First-principles data

| Crystal | Space group | Case | Functional | Remark | Result | measured |
|---|---|---|---|---|---|---|
| R3m BaTiO3(11-20) on F-43m HoNiSb(110) | - | - | r2SCAN+rVV10 with HSE06 band edges | 4f levels left out | valence band step from HoNiSb to BaTiO3 -3.34 eV; conduction band step from HoNiSb to BaTiO3 -0.09 eV | - |
| tetragonal Hg2GeSe4 (001) on a cubic Si (100) substrate | - | - | r2SCAN+rVV10 with HSE06 band edges | - | valence band step from Si to Hg2GeSe4 -0.294 eV; conduction band step from Si to Hg2GeSe4 -0.290 eV | - |
| La2Pd3AuSn2 | P3m1 | - | DFT-r2SCAN | - | imaginary part of the dielectric constant due to interband transitions at 0.5 eV 74; imaginary part of the dielectric constant due to interband transitions at 0.75 eV 40; imaginary part of the dielectric constant due to interband transitions at 1 eV 21; imaginary part of the dielectric constant due to interband transitions at 1.25 eV 11; imaginary part of the dielectric constant due to interband transitions at 1.5 eV 7.9; imaginary part of the dielectric constant due to interband transitions at 2 eV 8.6 | - |
| PbAlCl5 | C2/c | - | r2SCAN+rVV10 | - | principal component of the electric field gradient at the lead site -35.2 ×10²¹ V/m²; η of the EFG at Pb 0.32; principal component of the electric field gradient at the aluminum site -0.23 ×10²¹ V/m²; η of the EFG at Al 0.35; magnitude of CQ(Al) 0.818 MHz; highest-frequency Al NQR line 0.240 MHz | - |
| MoB2 | P63/mmc | - | r2SCAN+rVV10 | - | E_form -0.35 eV atom⁻¹ | MoB2 (hexagonal, P6/mmm): formation enthalpy -96.2 kJ/mol, or -0.332 eV/atom (298 K) |
| MgCd2Se3 | Cmc21 | bands: hse06, direction: fastest, kelvin: 300, field: 100, length: 50 | ensemble Monte Carlo (on r2SCAN's valleys corrected by HSE06) | - | peak electron drift velocity 1.74 10⁷ cm/s; field required for 90% of maximum electron velocity 33 kV/cm; electron peak-velocity field 42 kV/cm; percentage fall in electron velocity from its maximum on doubling the field 33 %; electron drift velocity vd at E = 100 kV/cm 1.05 10⁷ cm/s; electron ⟨E⟩ at 100 kV/cm 1.135 eV | - |
| monoclinic Fe3Se4 | C2/m | - | r2SCAN+rVV10 | - | wavenumber shift per unit pressure of the highest-lying mode 1.1 cm-1/GPa; Gruneisen parameter of the highest phonon mode 0.28; smallest Gruneisen parameter of phonon modes at 50 cm-1 and above -0.1; bulk modulus of elasticity 59 GPa | - |
| La2MgCu3 | P-3m1 | - | DFT-r2SCAN | - | lanthanum 5d density of states at the Fermi energy per eV per lanthanum atom 1.15; lanthanum 4f density of states at the Fermi energy per eV per lanthanum atom 0.12; copper 3d density of states at the Fermi energy per eV per copper atom 0.10 | - |
| Hf3Zr/a-HfSiO4 interface | - | - | r2SCAN with HSE06 band edges | a learned potential made the glass; doubtful | p-type barrier height 4.683 eV | - |
| Tl3Y3HfTe8 | R-3m | - | r2SCAN+rVV10 | - | hull distance 26 meV/atom; cohesive energy 4.29 eV atom⁻¹; ρ 6.54 g/cc; SOC-corrected formation energy -1.131 eV atom⁻¹ | - |
| beta-Li2SO4 | P21/c | hole carriers | r2SCAN with spin–orbit coupling | The holes are so heavy that they may hop rather than move in bands, which the calculation assumes | maximum S²σ/τ at 300 K 7.8 ×10¹⁰ W/(m K² s); maximum S²σ/τ at 600 K 8.3 ×10¹⁰ W/(m K² s); maximum S²σ/τ at 900 K 7.7 ×10¹⁰ W/(m K² s) | - |
| a-Al15.5Sn12.7Zn11.5O60.2 | - | - | r2SCAN+rVV10 | a learned potential made the glass | average Born dynamical charge of aluminum 2.82 e; average Born dynamical charge of oxygen -1.95 e; average Born dynamical charge of tin 3.87 e; average Born dynamical charge of zinc 2.13 e | - |
| GdIn | P4/mmm | - | DFT-r2SCAN | - | reflectivity for light of wavelength 450 nm 51 %; reflectivity for light of wavelength 550 nm 52 %; reflectivity for light of wavelength 633 nm 51 %; reflectivity for light of wavelength 650 nm 50 % | - |
| CsRbAg2Se2 | P4mm | on the lattice of CsRbNa2Se2 | r2SCAN+D3(BJ) | - | lowest optical phonon frequency at Γ (imaginary shown as negative) 29.51 cm^-1 | - |
| o-HfO2 | Pca21 | Ta replacing Hf paired with Sc replacing Hf | DFT-HSE06 | - | binding energy (EF at midgap, energy released on pairing) 0.25 eV; binding energy (neutral pair from neutral constituents, energy released on pairing) 4.20 eV | - |
| Cu2InBSe4 | I-4 | - | an optimally tuned hybrid (PBE-based) | - | tuned short-range Fock exchange fraction α 25.9 %; position variance ⟨r²⟩ − ⟨r⟩² of the tuning Wannier function 4.67 Å² | - |
| K2FeCl5·H2O | Pnma | - | r2SCAN+U | - | maximum spin moment within an atomic sphere 3.94 μB; E(best non-AM order) − E(best AM order) -5.0 meV per magnetic atom | ordered moment 3.9 μB (for Fe, neutron powder diffraction) |
| full-Heusler Co2ZrGa | Fm-3m | - | r2SCAN with spin–orbit coupling | - | magnetocrystalline anisotropy K -0.82 MJ/m³; magnetocrystalline anisotropy (MCA) -0.14 meV per magnetic atom | - |
| MgRh2Ge | P4/mmm | - | DFT-r2SCAN | - | abs. cross section per particle volume (small sphere in water, 400–700 nm) 14 μm²/μm³; abs. cross section per particle volume (small sphere in water, 700–1350 nm) 6.2 μm²/μm³ | - |
| MgC2 | P42/mnm | - | diffusion Monte Carlo on cohesion (with LDA's fixed nodes, against r2SCAN+rVV10) | - | cohesive energy correction ΔE_coh from diffusion quantum Monte Carlo -0.10 eV atom⁻¹ | - |
| MnSc2Se4 | C2/m | - | DFT-r2SCAN | - | principal component of the electric field gradient at the manganese site -1.67 ×10²¹ V/m²; η of the EFG at Mn 0.48; magnitude of CQ(Mn) 13.3 MHz; highest-frequency Mn NQR line 3.83 MHz; principal component of the electric field gradient at the scandium site 0.28 ×10²¹ V/m²; η of the EFG at Sc 0.85 | - |
| LuScV2O8 | I-4m2 | - | r2SCAN+D3(BJ)-ATM | - | reciprocal of the direction-averaged inverse hole effective mass 5.393 m₀ | - |
| SrPdTeO6 | P312 | - | DFT-r2SCAN | - | maximum phonon frequency 691 cm^-1; highest Γ-point LO phonon wavenumber 691 cm^-1; phonon band centre 382 cm^-1; TD derived from the average phonon frequency 733 K; widest phononic band gap 139 cm^-1; zero-point energy correction 71.1 meV/atom | - |
| rhombohedral LaCuO3 | - | - | MACE-MPA-0 (machine-learned potential) | without LO-TO splitting | highest-frequency Γ mode without LO–TO splitting 498 cm^-1 | - |